Computed values

r2SCAN run on rhombohedral Sr2Rh3Zn (R-3m, no. 166) (remark: metallic, and in good metals electrons carry most of the heat) finished: electronic thermal conductivity by Wiedemann Franz at 300 K = 13 W/(m K), bulk over shear modulus = 2.71, longitudinal sound speed = 4.32 km/s, transverse sound speed = 2.15 km/s, mean sound speed = 2.41 km/s, Debye temperature = 269 K, minimum lattice thermal conductivity = 0.67 W/(m K)
r2SCAN run on hexagonal HfZrAsP (P-6m2, no. 187) (remark: metallic, and in good metals electrons carry most of the heat) finished: electronic thermal conductivity by Wiedemann Franz at 300 K = 28 W/(m K), bulk over shear modulus = 1.66, longitudinal sound speed = 5.55 km/s, transverse sound speed = 3.21 km/s, mean sound speed = 3.57 km/s, Debye temperature = 397 K, minimum lattice thermal conductivity = 0.93 W/(m K)
r2SCAN run on tetragonal Mg2Rh (I4/mmm, no. 139) (remark: metallic, and in good metals electrons carry most of the heat) finished: electronic thermal conductivity by Wiedemann Franz at 300 K = 120 W/(m K), bulk over shear modulus = 1.53, longitudinal sound speed = 5.20 km/s, transverse sound speed = 3.08 km/s, mean sound speed = 3.41 km/s, Debye temperature = 395 K, minimum lattice thermal conductivity = 0.96 W/(m K)
r2SCAN run on orthorhombic YRhSi (Pnma, no. 62) (remark: metallic, and in good metals electrons carry most of the heat) finished: electronic thermal conductivity by Wiedemann Franz at 300 K = 14 W/(m K), bulk over shear modulus = 1.97, longitudinal sound speed = 5.69 km/s, transverse sound speed = 3.13 km/s, mean sound speed = 3.49 km/s, Debye temperature = 397 K, minimum lattice thermal conductivity = 0.97 W/(m K)
r2SCAN run on Ir4Si5 (P21/m) (remark: metallic, and in good metals electrons carry most of the heat) finished: electronic thermal conductivity by Wiedemann Franz at 300 K = 24 W/(m K), bulk over shear modulus = 2.03, longitudinal sound speed = 5.58 km/s, transverse sound speed = 3.04 km/s, mean sound speed = 3.39 km/s, Debye temperature = 414 K, minimum lattice thermal conductivity = 1.1 W/(m K)
r2SCAN run on orthorhombic MnTh2N3 (Immm, no. 71) (remark: metallic, and in good metals electrons carry most of the heat) finished: electronic thermal conductivity by Wiedemann Franz at 300 K (PBEsol) = 16 W/(m K), bulk over shear modulus = 1.83, longitudinal sound speed = 5.70 km/s, transverse sound speed = 3.21 km/s, mean sound speed = 3.57 km/s, Debye temperature = 436 K, minimum lattice thermal conductivity = 1.1 W/(m K)
r2SCAN run on orthorhombic CoGaAl2 (Cmcm, no. 63) (remark: metallic, and in good metals electrons carry most of the heat) finished: electronic thermal conductivity by Wiedemann Franz at 300 K = 37 W/(m K), bulk over shear modulus = 1.70, longitudinal sound speed = 6.26 km/s, transverse sound speed = 3.59 km/s, mean sound speed = 3.99 km/s, Debye temperature = 495 K, minimum lattice thermal conductivity = 1.3 W/(m K)
r2SCAN run on SrGaSn (P3m1) (remark: metallic, and in good metals electrons carry most of the heat) finished: electronic thermal conductivity by Wiedemann Franz at 300 K = 9.2 W/(m K), bulk over shear modulus = 1.36, longitudinal sound speed = 4.00 km/s, transverse sound speed = 2.44 km/s, mean sound speed = 2.69 km/s, Debye temperature = 261 K, minimum lattice thermal conductivity = 0.53 W/(m K)
r2SCAN run on orthorhombic La3YS4 (Cmmm, no. 65) (remark: metallic, and in good metals electrons carry most of the heat) finished: electronic thermal conductivity by Wiedemann Franz at 300 K = 32 W/(m K), bulk over shear modulus = 2.10, longitudinal sound speed = 5.14 km/s, transverse sound speed = 2.78 km/s, mean sound speed = 3.10 km/s, Debye temperature = 318 K, minimum lattice thermal conductivity = 0.71 W/(m K)
r2SCAN run on hexagonal AgZn3 (P-6m2, no. 187) (remark: metallic, and in good metals electrons carry most of the heat) finished: electronic thermal conductivity by Wiedemann Franz at 300 K = 110 W/(m K), bulk over shear modulus = 2.60, longitudinal sound speed = 4.20 km/s, transverse sound speed = 2.12 km/s, mean sound speed = 2.37 km/s, Debye temperature = 287 K, minimum lattice thermal conductivity = 0.77 W/(m K)
r2SCAN run on cubic YMg2 (Fd-3m, no. 227) (remark: metallic, and in good metals electrons carry most of the heat) finished: electronic thermal conductivity by Wiedemann Franz at 300 K = 20 W/(m K), bulk over shear modulus = 1.82, longitudinal sound speed = 5.13 km/s, transverse sound speed = 2.89 km/s, mean sound speed = 3.21 km/s, Debye temperature = 322 K, minimum lattice thermal conductivity = 0.69 W/(m K)
r2SCAN run on ZrTi2Ga4 (I4/mmm) (remark: metallic, and in good metals electrons carry most of the heat) finished: electronic thermal conductivity by Wiedemann Franz at 300 K = 21 W/(m K), bulk over shear modulus = 1.63, longitudinal sound speed = 5.80 km/s, transverse sound speed = 3.37 km/s, mean sound speed = 3.74 km/s, Debye temperature = 437 K, minimum lattice thermal conductivity = 1.1 W/(m K)